Calculated properties

orthorhombic Bi2Se3, substitutional vanadium on the Bi site, Wyckoff position 4c at (0.34, 0.25, 0.96) by r²SCAN+rVV10 with HSE06 band edges -> N_unpaired (q = +2) 0.00, N_unpaired (q = +1) 1, N_unpaired (q = 0) 2, N_unpaired (q = -1) 3
Nb2ZrC3 (P-3m1, no. 164) by r²SCAN with the coupling to phonons -> Sommerfeld constant γ from r2SCAN 6.80 mJ/(mol K²)
PtSe2 (R-3m, no. 166), two-dimensional structure, 3L by r²SCAN+rVV10 -> cleavage energy E_cl 0.37 J m-2
RuCuBaF7 (Cc, no. 9) by HSE06 hybrid DFT -> calculated minimum vertical gap between the valence and conduction bands 2.65 eV
Ruddlesden-Popper Ba2SnO4 (I4/mmm), interstitial O by r²SCAN with HSE06 band edges (remark: further charges may be stable) -> no-phonon line energy for hole trapping by the defect in charge state -2 2.67 eV, d_FC (hole capture, initial charge state -2) 0.97 eV, average phonon energy ⟨ħω⟩ for hole trapping at a defect of charge -2 30 meV, lower bound on the electron–phonon coupling strength (Huang–Rhys S) for hole capture at defect charge -2 32.1, classical energy barrier for hole capture by multiphonon emission at charge -2 0.75 eV, peak photon energy emitted if hole capture by the -2 charge state is radiative 1.70 eV
PdAg5F8 (I-4, no. 82) by r2SCAN meta-GGA -> ratio of bulk to shear moduli (K/G) 7.37, longitudinal speed of sound 3.34 km s⁻¹, transverse wave speed c_T 1.13 km s⁻¹, mean acoustic wave velocity 1.29 km s⁻¹, Debye temperature 162 K, minimum lattice thermal conductivity κ_min 0.55 W/(m K)
Zn4HgS5 (R3m, no. 160) by r²SCAN+rVV10 -> enthalpy of formation -0.80 eV/atom
Ni6CrSb (P4/mmm, no. 123) by DFT (PBEsol) -> D(E) averaged from about 0.4 eV below to about 0.4 eV above E_F 1.055 states/eV per atom, spin polarization near E_F 35.55 %, largest atomic spin magnetic moment 1.892 Bohr magnetons
ZnPtRuTi (F-43m, no. 216) by r2SCAN meta-GGA -> imaginary part of the interband dielectric function at 0.5 eV 43, imaginary part of the interband dielectric function at 0.75 eV 40, imaginary part of the interband dielectric function at 1 eV 38, imaginary part of the interband dielectric function at 1.25 eV 36, imaginary part of the interband dielectric function at 1.5 eV 34, imaginary part of the interband dielectric function at 2 eV 22
ZnMgLa2Se5 (Cmc2_1, no. 36) by r2SCAN meta-GGA -> magnitude of C_Q(Zn) 14.9 MHz, Zn NQR frequency ν_NQR (highest line) 4.47 MHz
VNp2Cl8 (C2/m, no. 12) by HSE06 hybrid DFT -> calculated energy gap 3.00 eV
Ca2Cu5Zn5 (Pmmm) by r2SCAN meta-GGA -> Re(ε) at 633 nm -16, imaginary part of the relative permittivity at 633 nm 7.1
Cu2HfTe3 (C2/m) by r2SCAN meta-GGA -> highest infrared-active longitudinal optical mode frequency 209 cm^-1
(10-1) Bi2LuNa3Te6 surface (C2/m, no. 12) by r²SCAN+rVV10 -> VBM depth below vacuum 4.98 eV
interface of Ga0.9375Al0.0625As with AlAs grown on GaAs(001) by HSE06 + SOC -> CBO (AlAs relative to Ga0.9375Al0.0625As) 0.0482 eV, VBO (Ga0.9375Al0.0625As relative to AlAs) 0.550 eV, calculated E_g(Ga0.9375Al0.0625As) 1.37 eV, calculated E_g(AlAs) 1.97 eV
(-311) Y11Gd5O24 surface (P1, no. 1), terminated by 3 O, with 3 O, 3 O, 3 O and Gd2Y4 beneath and, on the other side, terminated by 3 O, with 3 O, 3 O, 3 O and Gd3Y3 beneath by r2SCAN meta-GGA -> mean specific surface energy 1.04 J m-2, E_SS − E_V (filled surface states) 0.45 eV, unoccupied surface-state position below the conduction band edge 0.40 eV, azimuthally averaged mean surface stress (tensile > 0) 0.8 N/m